When MgMnUO6 in P42nm is calculated with r2SCAN+U, the conduction-band density-of-states effective mass is 4.9 m₀, the effective density of states at the conduction band edge at 300 K is 2.7e+20 cm⁻³, the CB1–CB2 separation within the CBM spin channel is 0.00 eV, the absolute energy difference between the majority- and minority-spin conduction band edges is 0.55 eV, the effective mass of a hole (m*h) is 2.4 m₀ and the density-of-states mass md* for holes is 2.8 m₀.

When RbAu(IO3)4 in C2 is calculated with r2SCAN, the conduction-band density-of-states effective mass is 9.9 m₀, the effective density of states at the conduction band edge at 300 K is 7.9e+20 cm⁻³, the energy separation to the next conduction band is 1.08 eV, the effective mass of a hole (m*h) is 12 m₀, the density-of-states mass md* for holes is 12 m₀ and the VB effective density of states at 300 K is 1e+21 cm⁻³.

When RbPbMnBr5 in C2/c is calculated with r2SCAN+U+rVV10, the conduction-band density-of-states effective mass is 1.8 m₀, the effective density of states at the conduction band edge at 300 K is 5.9e+19 cm⁻³, the CB1–CB2 separation within the CBM spin channel is 0.16 eV, the effective mass of a hole (m*h) is 1.8 m₀, the density-of-states mass md* for holes is 2.8 m₀ and the VB effective density of states at 300 K is 1.2e+20 cm⁻³.

We ran r2SCAN+rVV10 on PbMgIn2Br6 in R3 and found that its conduction-band density-of-states effective mass is 1.5 m₀, its effective density of states at the conduction band edge at 300 K is 4.4e+19 cm⁻³, its energy separation to the next conduction band is 0.49 eV, its effective mass of a hole (m*h) is 2.3 m₀, its density-of-states mass md* for holes is 2.9 m₀ and its VB effective density of states at 300 K is 1.2e+20 cm⁻³.

When InGaTeO6 in P-31c is calculated with r2SCAN, the conduction-band density-of-states effective mass is 0.25 m₀, the effective density of states at the conduction band edge at 300 K is 3.2e+18 cm⁻³, the energy separation to the next conduction band is 2.19 eV, the effective mass of a hole (m*h) is 6.7 m₀, the density-of-states mass md* for holes is 18 m₀ and the VB effective density of states at 300 K is 2e+21 cm⁻³.

When Fr2LiH3 in Cmcm is calculated with r2SCAN+rVV10, the conduction-band density-of-states effective mass is 1.6 m₀, the effective density of states at the conduction band edge at 300 K is 5.2e+19 cm⁻³, the energy separation to the next conduction band is 0.00 eV, the effective mass of a hole (m*h) is 1.9 m₀, the density-of-states mass md* for holes is 4.0 m₀ and the VB effective density of states at 300 K is 2e+20 cm⁻³.

We ran r2SCAN+rVV10 on CeS2I2 in P-1 and found that its conduction-band density-of-states effective mass is 27 m₀, its effective density of states at the conduction band edge at 300 K is 3.4e+21 cm⁻³, its energy separation to the next conduction band is 0.09 eV, its effective mass of a hole (m*h) is 4.2 m₀, its mh* (∥ layers) is 4.8 m₀ and its density-of-states mass md* for holes is 5.6 m₀.

When CaYInCl6 in P-31c is calculated with r2SCAN+rVV10, the conduction-band density-of-states effective mass is 3.3 m₀, the effective density of states at the conduction band edge at 300 K is 1.5e+20 cm⁻³, the energy separation to the next conduction band is 0.00 eV, the effective mass of a hole (m*h) is 1.1 m₀, the density-of-states mass md* for holes is 1.0 m₀ and the VB effective density of states at 300 K is 2.6e+19 cm⁻³.

We ran r2SCAN on TeSeO4 in Cc and found that its conduction-band density-of-states effective mass is 2.3 m₀, its effective density of states at the conduction band edge at 300 K is 8.8e+19 cm⁻³, its energy separation to the next conduction band is 0.08 eV, its effective mass of a hole (m*h) is 2.1 m₀, its density-of-states mass md* for holes is 6.5 m₀ and its VB effective density of states at 300 K is 4.2e+20 cm⁻³.

We ran r2SCAN+U on Rb2KCoF6 in C2/m and found that its conduction-band density-of-states effective mass is 25 m₀, its effective density of states at the conduction band edge at 300 K is 3.1e+21 cm⁻³, its CB1–CB2 separation within the CBM spin channel is 0.18 eV, its density-of-states mass md* for holes is 27 m₀, its VB effective density of states at 300 K is 3.4e+21 cm⁻³ and its energy offset ΔE to the next same-spin valence band is 0.04 eV.

We ran r2SCAN on IrP3O9 in Cc and found that its conduction-band density-of-states effective mass is 6.4 m₀, its effective density of states at the conduction band edge at 300 K is 4.1e+20 cm⁻³, its energy separation to the next conduction band is 0.00 eV, its effective mass of a hole (m*h) is 9.6 m₀, its density-of-states mass md* for holes is 9.0 m₀ and its VB effective density of states at 300 K is 6.8e+20 cm⁻³.

When AcP2O6Cl in C2/c is calculated with r2SCAN, the conduction-band density-of-states effective mass is 1.1 m₀, the effective density of states at the conduction band edge at 300 K is 3e+19 cm⁻³, the energy separation to the next conduction band is 0.62 eV, the effective mass of a hole (m*h) is 9.8 m₀, the density-of-states mass md* for holes is 8.2 m₀ and the VB effective density of states at 300 K is 5.9e+20 cm⁻³.

We ran r2SCAN on CuGaSeS in I212121 and found that its conduction-band density-of-states effective mass is 0.13 m₀, its effective density of states at the conduction band edge at 300 K is 1.2e+18 cm⁻³, its energy separation to the next conduction band is 1.31 eV, its effective mass of a hole (m*h) is 0.79 m₀, its density-of-states mass md* for holes is 0.90 m₀ and its VB effective density of states at 300 K is 2.1e+19 cm⁻³.

When Gd2Zn(SO4)2(TeO3)2 in P-1 is calculated with r2SCAN, the conduction-band density-of-states effective mass is 23 m₀, the effective density of states at the conduction band edge at 300 K is 2.8e+21 cm⁻³, the CB1–CB2 separation within the CBM spin channel is 0.00 eV, the absolute energy difference between the majority- and minority-spin conduction band edges is 0.19 eV, the effective mass of a hole (m*h) is 5.3 m₀ and the density-of-states mass md* for holes is 5.7 m₀.

We ran r2SCAN+U on CoAs2O4 in P42/m and found that its conduction-band density-of-states effective mass is 1.6 m₀, its effective density of states at the conduction band edge at 300 K is 5e+19 cm⁻³, its CB1–CB2 separation within the CBM spin channel is 0.18 eV, its effective mass of a hole (m*h) is 14 m₀, its density-of-states mass md* for holes is 17 m₀ and its VB effective density of states at 300 K is 1.8e+21 cm⁻³.

When ZnInAlSe4 in I-4 is calculated with r2SCAN+rVV10, the conduction-band density-of-states effective mass is 0.19 m₀, the effective density of states at the conduction band edge at 300 K is 2.2e+18 cm⁻³, the energy separation to the next conduction band is 1.35 eV, the effective mass of a hole (m*h) is 0.87 m₀, the density-of-states mass md* for holes is 1.9 m₀ and the VB effective density of states at 300 K is 6.6e+19 cm⁻³.

When Rb2TlNiF6 in R-3 is calculated with r2SCAN+U, the conduction-band density-of-states effective mass is 1.0 m₀, the effective density of states at the conduction band edge at 300 K is 2.5e+19 cm⁻³, the CB1–CB2 separation within the CBM spin channel is 0.00 eV, the effective mass of a hole (m*h) is 2.1 m₀, the density-of-states mass md* for holes is 3.2 m₀ and the VB effective density of states at 300 K is 1.4e+20 cm⁻³.

We ran r2SCAN on Ac3PaP2N8 in P-3m1 and found that its conduction-band density-of-states effective mass is 17 m₀, its effective density of states at the conduction band edge at 300 K is 1.7e+21 cm⁻³, its energy separation to the next conduction band is 0.35 eV, its effective mass of a hole (m*h) is 1.4 m₀, its density-of-states mass md* for holes is 2.7 m₀ and its VB effective density of states at 300 K is 1.1e+20 cm⁻³.

We ran r2SCAN on CrAsTe in P213 and found that its conduction-band density-of-states effective mass is 2.5 m₀, its effective density of states at the conduction band edge at 300 K is 9.9e+19 cm⁻³, its CB1–CB2 separation within the CBM spin channel is 0.00 eV, its absolute energy difference between the majority- and minority-spin conduction band edges is 0.49 eV, its effective mass of a hole (m*h) is 0.35 m₀ and its density-of-states mass md* for holes is 1.2 m₀.

We ran r2SCAN+rVV10 on β-MgCl2 in P-3m1 and found that its conduction-band density-of-states effective mass is 0.38 m₀, its effective density of states at the conduction band edge at 300 K is 5.9e+18 cm⁻³, its energy separation to the next conduction band is 1.33 eV, its effective mass of a hole (m*h) is 1.6 m₀, its density-of-states mass md* for holes is 3.1 m₀ and its VB effective density of states at 300 K is 1.4e+20 cm⁻³.

We ran r2SCAN+U on Cs2MoF7 in C2/c and found that its conduction-band density-of-states effective mass is 22 m₀, its effective density of states at the conduction band edge at 300 K is 2.6e+21 cm⁻³, its CB1–CB2 separation within the CBM spin channel is 0.00 eV, its absolute energy difference between the majority- and minority-spin conduction band edges is 0.59 eV, its density-of-states mass md* for holes is 20 m₀ and its VB effective density of states at 300 K is 2.3e+21 cm⁻³.

We ran r2SCAN on alpha-BiBO in C2 and found that its conduction-band density-of-states effective mass is 0.88 m₀, its effective density of states at the conduction band edge at 300 K is 2.1e+19 cm⁻³, its energy separation to the next conduction band is 1.67 eV, its effective mass of a hole (m*h) is 2.4 m₀, its density-of-states mass md* for holes is 3.9 m₀ and its VB effective density of states at 300 K is 1.9e+20 cm⁻³.

We ran r2SCAN on RaCmF5 in C2/c and found that its conduction-band density-of-states effective mass is 45 m₀, its effective density of states at the conduction band edge at 300 K is 7.6e+21 cm⁻³, its CB1–CB2 separation within the CBM spin channel is 0.00 eV, its density-of-states mass md* for holes is 30 m₀, its VB effective density of states at 300 K is 4.2e+21 cm⁻³ and its energy offset ΔE to the next same-spin valence band is 0.00 eV.

When Zr2I3Cl3 in Amm2 is calculated with r2SCAN+rVV10, the conduction-band density-of-states effective mass is 2.9 m₀, the effective density of states at the conduction band edge at 300 K is 1.2e+20 cm⁻³, the energy separation to the next conduction band is 0.23 eV, the effective mass of a hole (m*h) is 0.33 m₀, the density-of-states mass md* for holes is 3.0 m₀ and the VB effective density of states at 300 K is 1.3e+20 cm⁻³.